First-principles data

r²SCAN gives Co2RhGa4 (I4/mmm, #139) a spin polarisation of a current along its best direction of 25 %, a largest altermagnetic splitting of 0.73 eV, a mean altermagnetic splitting of 0.121 eV and a lead of the best altermagnetic order over the best other of 0.0 meV per magnetic atom.